Computed values

With r2SCAN+D3(BJ), we obtain for WVS4 [Amm2] (remark: another spin order may be lower) a magnetic moment per formula unit of 0.94 μB.

With DFT (PBEsol), we obtain for D022 Ni3V a net magnetic moment of 0.00 μB/formula unit.